r²SCAN gives the Zr-Ti-Ir-Cu compound Zr<sub>2</sub>Ti<sub>2</sub>IrCu (P4/mmm) a unit cell volume of 103.6 Å³ and a number of atoms in the cell of 6. GGA-PBE gives YScGaAlN4 (P2/m) a unit cell volume of 93.48 Å³ and a number of atoms in the cell of 8. r²SCAN gives SrRhSi<sub>2</sub> (strontium rhodium silicide) (P2<sub>1</sub>/m) a unit cell volume (Z = 2) of 154.3 Å³. r²SCAN predicts that Ba<sub>3</sub>B<sub>2</sub>Ti<sub>3</sub>O<sub>12</sub> (P-62m) has a unit cell volume (20 atoms) of 255.7 Å³ and a volume per atom of 12.79 Å³.